First-principles data

Q: What does r2SCAN+U give for Cr1 Nb1 O4 (C2/m, #12) (absolute temperature 600 K)?
A: The κ_lat (a axis) is 8.2 W m-1 K-1, the κL along b is 13 W m-1 K-1 and the c-axis phonon thermal conductivity kph is 8.2 W m-1 K-1.

Task: estimate the DFT (r2SCAN) result for Pt2 Ti5 V1 (P4̄m2, #115).
Answer: Ti 3d projected DOS at the Fermi level (states/eV per Ti atom) 0.83, V 3d projected DOS at the Fermi level (states/eV per V atom) 1.02 and Pt 5d projected DOS at the Fermi level (states/eV per Pt atom) 0.22

Task: estimate the r2SCAN+rVV10 result for a rhombohedral Ni₃Se₂(101̄1)/orthorhombic Y₃Ge₄(001) junction.
Answer: interfacial work of separation 1.79 J m-2, closest atomic contact across the interface 2.32 Å and ΔΦ (Ni₃Se₂ relative to Y₃Ge₄) 1.66 eV

Q: What does rev-vdW-DF2 give for Pt1 Rh2 Ru1 (I4̄m2, #119) (uniaxially strained by +1% along [001])?
A: The volume per atom is 14 Å^3/atom.

Q: What does DFT-PBEsol give for Ag2 Ga3 Sn1 (C2/m, #12)?
A: The formation enthalpy is 0.0 eV atom⁻¹.

Task: estimate the hybrid DFT (HSE06) result for p-type carriers in orthorhombic SmF₃ (remark: The holes are so heavy that they may hop rather than move in bands, which the calculation assumes).
Answer: S (900 K, doping 1e+18 cm⁻³) 939 uV/K, S (900 K, doping 1e+19 cm⁻³) 741 uV/K, S (900 K, doping 1e+20 cm⁻³) 542 uV/K and S (900 K, doping 1e+21 cm⁻³) 344 uV/K

Q: What does DFT (r2SCAN) give for Cr1 Mn6 N2 Sn1 (P4/mmm, #123)?
A: The electron occupation of the 3d subshell per chromium atom is 4.9, the occupied Cr 3d band centre relative to EF is -2.41 eV, the electron occupation of the 3d subshell per manganese atom is 5.6, the occupied Mn 3d band centre relative to EF is -3.24 eV, the electron occupation of the 5s subshell per tin atom is 1.6 and the occupied Sn 5s band centre relative to EF is -8.52 eV.

Task: estimate the DFT (r2SCAN) result for Cu2 O14 Sr9 Zn4 (C2/m, #12).
Answer: strongest infrared line wavenumber 260 cm^-1, intensity of the strongest IR band 2485 km/mol, sum of IR intensities 15150 km/mol and highest polar longitudinal optical phonon frequency 676 cm^-1

Task: estimate the DFT (LDA) result for Al1 O1 Y3 (Pm3̄m, #221).
Answer: volume per atom 20 Å^3/atom

Task: estimate the PET-OMat-S (machine-learned potential) result for Mn1 Ru3 V2 (P4/mmm, #123) (remark: not the ground state).
Answer: formation enthalpy -0.2 eV atom⁻¹

Task: estimate the r2SCAN+rVV10 result for Mo2 S5 Te3 W2 (P3m1, #156).
Answer: volume per atom 21 Å^3/atom

Q: What does r2SCAN+rVV10 give for Ag2 Rb1 S4 Ta1 (Ama2, #40)?
A: The mean Bader effective charge QB of Rb is 0.87 e, the mean Bader effective charge QB of Ag is 0.35 e, the mean Bader effective charge QB of Ta is 1.97 e and the mean Bader effective charge QB of S is -0.89 e.

Q: What does BLYP give for a substitutional Se impurity at the O site (3-fold site) in benitoite-type BaSi₄O₉ (1 of 18 replaced) (remark: doubtful: it includes the strain energy of another functional's geometry)?
A: The substitution energy is 4.9 eV.

Task: estimate the r2SCAN+rVV10 with HSE06 band edges result for the rhombohedral ZnCO₃(101̄4)/chalcopyrite CuBS₂(110) interface.
Answer: valence band step from CuBS₂ to ZnCO₃ -2.59 eV and conduction band step from CuBS₂ to ZnCO₃ 0.511 eV

Task: estimate the DFT (r2SCAN) result for Tm2S3 (R-3c) (at 600 K).
Answer: κL 3.0 W m-1 K-1, lattice contribution to thermal conductivity in the isotopically pure limit 3.0 W m-1 K-1, κph with boundary scattering for 100 nm grains 1.9 W m-1 K-1, lattice contribution to the thermal diffusivity 1.8 mm²/s, constant-volume volumetric heat capacity ρc_v 1.68 MJ/(m³ K) and specific-heat-weighted anharmonic phonon linewidth in percent of frequency 3.9

Task: estimate the r2SCAN+rVV10 with HSE06 band edges result for a Te-on-S antisite in Cd3 Mg2 S4 Te1 (I4̄m2, #119) (4f site at (0, 0.5, 0.64), at the chemical potential limit giving the lowest defect formation energy).
Answer: ΔHf (EF = E_VBM + Eg/2) 0.49 eV